PBEsol+DMFT run on Ti₂FeIr₂PdAl₂ (P-4m2), under biaxial strain of +1% in the (001) plane finished: γ = 23.128 mJ/(mol K²)